First-principles data

- trigonal NbAg4S2 (space group P321): r²SCAN+rVV10 magnetic moment per formula unit 0.00 μB